Computed values

Within PBE0, CdBa2Te2F2 (space group P-4m2) is found to have a cell volume (Z = 1) of 200.1 Å³ and a volume per atom of 28.58 Å³. Mn3Nd2Sb3O14 (space group C2/m) was studied in PBE+U, where its volume of the unit cell equals 564.5 Å³ and its number of atoms in the cell equals 44.